{"formula": "monoclinic Cd₄ZnSe₄S", "sg": "Cm", "xc": "DFT-PBEsol", "unit-cell volume [Å³]": 520.4, "number of formula units Z": 2}
{"formula": "rhombohedral LaGaO₃", "xc": "DFT (LDA)", "unit-cell volume (hexagonal axes, Z = 6) [Å³]": 341.8}
{"formula": "trigonal CsScS₂", "sg": "P3̄m1", "xc": "rev-vdW-DF2", "unit-cell volume (Z = 1) [Å³]": 102.5}
{"formula": "tetragonal Ta₂Ga₃Al₃", "sg": "P4̄m2", "xc": "DFT-r2SCAN", "unit-cell volume (8 atoms) [Å³]": 124.6, "volume per atom [Å³]": 15.58}